Formula & Symmetry & Case & Theory & Result \\
\hline
Al$_2$IrRhBa & I$\bar{4}$m2 & with the lattice vectors of BaRhIrSn$_2$ & PBEsol & phonon resistivity ρ$_{ph}$ perpendicular to c at T = 300 K 39.24 μΩ-cm; phonon contribution to the c-axis resistivity at 300 K 86.46 μΩ-cm; dimensionless electron–phonon coupling λ$_{el}$-ph 0.366; 300 K electron mean free path 8.142 nm \\
KI$_4$ & P1 & - & r²SCAN+rVV10 & unscreened Drude ħω_p 4.38 eV; unscreened plasma energy (minimum over polarisation directions) 0.05 eV; lowest plasmon frequency 4.68 eV; above-plasmon transparency window width 1.55 eV; LSPR quality factor −ε′/ε″ (λ = 633 nm) 0.90; percentage of solar radiation absorbed by an opaque slab 59 % \\
PbPaWO6 & P-31c & - & r2SCAN & mean atoms-in-molecules (AIM) charge on Pb 1.52 e; mean atoms-in-molecules (AIM) charge on Pa 2.90 e; mean atoms-in-molecules (AIM) charge on W 2.83 e; mean atoms-in-molecules (AIM) charge on O -1.21 e \\
CrInTeO$_6$ & P$\bar{3}$1c & - & r²SCAN with spin–orbit coupling & magnetic anisotropy constant K 0.10 MJ/m³; magneto-crystalline anisotropy energy E$_{MCA}$ 0.067 meV per magnetic atom \\
Zr2Se & P63/mmc & - & r2SCAN & density 6.597 g/cc; average distance from each atom to its closest neighbor 2.774 Å; cell length a 3.510 Å; c-axis length 12.34 Å; average nearest-neighbor distance at the 6-coordinate Zr site 2.949 Å \\
U$_3$HgTl$_4$O$_{12}$ & Im$\bar{3}$m & - & r2SCAN & Tl 6s orbital occupancy per atom 1.8; Tl 6s-band center vs. VBM (occupied states) -2.69 eV; Tl 6p orbital occupancy per atom 0.5; Tl 6p-band center vs. VBM (occupied states) -2.95 eV; Hg 5d orbital occupancy per atom 9.9; Hg 5d-band center vs. VBM (occupied states) -5.25 eV \\
MnTlIO$_6$ & P312 & - & HSE06 & computed E$_g$ (direct) 2.72 eV; computed E$_g$ (with SOC) 2.71 eV \\
Na2PdH4 & I4/mmm & electrons & r²SCAN with spin–orbit coupling & Seebeck coefficient S at T = 300 K and doping concentration 1e+18 cm⁻³ -454 μV/K; Seebeck coefficient S at T = 300 K and doping concentration 1e+19 cm⁻³ -260 μV/K; Seebeck coefficient S at T = 300 K and doping concentration 1e+20 cm⁻³ -104 μV/K; Seebeck coefficient S at T = 300 K and doping concentration 1e+21 cm⁻³ -31 μV/K \\
CaK$_2$I$_2$Br$_2$ & Cm & - & r2SCAN & density 3.338 g/cc; average distance from each atom to its closest neighbor 3.100 Å; cell length a 14.56 Å; b lattice parameter 4.468 Å; c-axis length 9.349 Å; cell angle beta (conventional cell) 119.6 degrees \\
Ag$_5$Ti & P4/mmm & - & MACE-MPA-0 (machine-learned potential) & minimum optical phonon frequency ω$_{min}$ at the Γ point (imaginary modes negative) 51.79 1/cm \\
Bi2GeO5 & Cm & - & r2SCAN & K/μ 2.31; speed of sound (longitudinal) 3.15 km s⁻¹; sound velocity v$_T$ (shear mode) 1.65 km s⁻¹; mean sound velocity v$_m$ 1.85 km s⁻¹; θ$_D$ 217 K; minimum lattice thermal conductivity κ$_{min}$ 0.56 W m-1 K-1 \\
antimony(III) oxyfluoride & Pnma & - & r²SCAN+rVV10 & m$_e$*[010] 0.38 m₀; effective mass of electrons along the crystallographic c axis 0.77 m₀; a-axis electron effective mass 1.2 m₀ \\
BiSbTe$_3$ & P2/m & V$_\text{Bi}$ migration, ion charge: 3, path: the easiest & r²SCAN+rVV10 on a learned potential's paths & barrier height for migration 1.47 eV \\
ordered In$_{2.5}$Ga$_{0.5}$S$_4$ & I$\bar{4}$ & external pressure of 6 GPa & HSE06 & DOS within ~0.4 eV of E$_F$ 0.109 states/eV per atom \\
FeCo$_2$Si & Fm$\bar{3}$m & Al replacing Co, 1 out of 16 & PBEsol+SOC & DOS within ~0.4 eV of E$_F$ 1.096 states/eV per atom; net μ$_{spin}$ per cell 39.65 Bohr magnetons; maximum local spin moment 2.667 Bohr magnetons; largest orbital moment magnitude on any atom 0.066 Bohr magnetons \\
ZnPbNa$_2$F$_6$ & Fm$\bar{3}$m & - & PBEsol & ΔH$_f$ -2.30 eV per atom \\